Computed values

Task: estimate the rev-vdW-DF2 result for Na2 Pd1 S1 Te1 in Cm.
Answer: cell volume per atom 24 Å³/atom

Q: What does DFT (r2SCAN) give for NiRu3Ir12 in P4/mmm?
A: The largest sphere-integrated spin magnetisation is 0.60 μ_B.

Task: estimate the DFT (PBEsol) result for C1 In1 Sc2 Y1 in P4/mmm.
Answer: bulk elastic modulus 97 GPa

Q: What does r²SCAN+rVV10 give for Co1 Rh2 Te6 in C2/m?
A: The main component Vzz of the EFG tensor at Co is 1.84 ×10²¹ V/m², the quadrupole asymmetry parameter for cobalt is 0.37, the magnitude of the Co quadrupole coupling constant is 18.7 MHz, the highest zero-field quadrupole resonance frequency of the Co nuclei is 3.94 MHz, the main component Vzz of the EFG tensor at Rh is 1.55 ×10²¹ V/m² and the quadrupole asymmetry parameter for rhodium is 0.54.

Task: estimate the r²SCAN+rVV10 result for Rb2 S2 Se1 Zr1 in Cmcm.
Answer: average net Bader charge per Rb atom 0.82 e, average net Bader charge per Zr atom 2.07 e, average net Bader charge per Se atom -1.20 e and average net Bader charge per S atom -1.26 e

Task: estimate the DFT (r2SCAN) result for a Pd-for-Zr substitution in Ni2 Si2 Zr1 in I4/mmm (on 1 of 5 sublattice sites).
Answer: lattice parameter a 3.734 Å, unit-cell edge length c 9.711 Å, average of the 16 shortest interatomic distances from the doping site 2.996 Å and per-atom volume change ΔV/V0 -0.139 %

Task: estimate the r²SCAN+rVV10 result for Rb4YNp3S8 in R-3m.
Answer: hull distance 0.0 meV atom⁻¹, cohesive energy Ec 4.93 eV/atom, crystal density 5.14 g cm⁻³ and spin-orbit-corrected formation energy per atom -1.949 eV/atom

Task: estimate the DFT (r2SCAN) result for O5 P1 Te1 in Pnma.
Answer: average net Bader charge per P atom 3.88 e, average net Bader charge per Te atom 3.05 e and average net Bader charge per O atom -1.39 e